First-principles data

monoclinic AuCsSe3 [#15] by r2SCAN+rVV10 -> calculated minimum direct band gap with spin-orbit coupling 1.44 eV
monoclinic C12H8CuN10 [#14] by HSE06 -> calculated E_g (direct) 4.00 eV